Calculated properties

crystal	symmetry	case	experiment	theory	electronic heat capacity coefficient γ [mJ/(mol K²)]
VWSiC3	P3m1	-	-	PBEsol+DMFT	6.942
monoclinic Nb2Zr2B3	C2/m, No. 12	-	-	PBEsol+DMFT	6.419
MgPd5	Cmmm	-	-	PBEsol+DMFT	10.632
orthorhombic YFeC2	Amm2, No. 38	-	-	PBEsol+DMFT	13.724
orthorhombic Cr2Ni3Ir3	Fmmm, No. 69	-	-	PBEsol+DMFT	61.112
rhombohedral TiNb2Pt4Al	R-3m, No. 166	with the lattice vectors of TiNb2Ru4Al	-	PBEsol+DMFT	21.232
trigonal IrCoCu2Al6	P3m1, No. 156	sheared by +4.5% between the [0001] and [1-100] axes	-	PBEsol+DMFT	5.79
CrB-type MnB	-	under biaxial strain of -0.8% in the (010) plane	unstrained MnB (Pnma): Sommerfeld coefficient = 5.48 mJ/(mol K²)	PBEsol+DMFT	16.614
AuCu2GaS4	I-42m	+1% biaxial strain in the (001) plane	-	PBEsol+DMFT	15.648
tetragonal Ta4NbC4	I4/m, No. 87	-	-	PBEsol+DMFT	7.371
trigonal LiTiTe2	P-3m1, No. 164	(11-20) face, film 9.7 angstroms in thickness	-	PBEsol+DMFT	8.524
trigonal Ta3Nb2CrC6	P3m1, No. 156	-4.5% [1-100] uniaxial strain, lateral dimensions fixed	-	PBEsol+DMFT	30.61